Computed values

C18H15ClN2 (P-1) by HSE → computed band-gap energy 3.16 eV
L12 Fe3Ge, Zn at the Ge position, 12.5% Zn by PBEsol+DMFT → largest lasting magnetic moment of any d shell in the paramagnetic regime 1.785 Bohr magnetons, highest instantaneous on-site magnetic moment of the d electrons 2.323 Bohr magnetons